Simulation summary

Nb2VN3 (#155), uniaxial strain ∥ [1-100]: +0.8% / PET-MAD-S 1.6 (machine-learned potential) / energy difference ΔE with respect to the unstrained lattice: 1.006 meV per atom / uniaxial stress (tension positive): 3.829 GPa
monoclinic germanium monophosphide (#12), germanium interstitial / r²SCAN+rVV10, against HSE06's band edges / donor ionization energy ΔED from the conduction band edge: 0.89 eV / distance of the deepest charge transition level from the closer band edge: 0.22 eV
Hf6IrCo (#139) / PBEsol+DMFT / largest long-lived d-shell local moment in the paramagnetic state: 0.742 Bohr magnetons / max. d-shell μ_inst: 1.548 Bohr magnetons / quasiparticle mass enhancement: 1.431
langasite-type Ba3Fe3TaSi2O14 / r2SCAN (remark: the magnetic order is undecided) / magnetic moment: 0.22 Bohr magnetons per atom